Calculated properties

With r2SCAN meta-GGA, we obtain for cubic Ti3GaN (Pm-3m, cubic) a unit cell volume (Z = 1) of 68.50 Å³.
With r2SCAN meta-GGA, we obtain for trigonal Mo3AlNi2 (P3m1, trigonal) a volume of the conventional unit cell (6 atoms) of 83.57 Å³.
With r2SCAN meta-GGA, we obtain for orthorhombic CaB2H8 (C222, orthorhombic) a volume of the unit cell (22 atoms) of 175.1 Å³.
Calculations on hexagonal barium manganite (P63mc, hexagonal) with revTPSS yield a unit cell volume of 134.2 Å³, a number of atoms in the cell of 10 and a volume per atom of 13.42 Å³.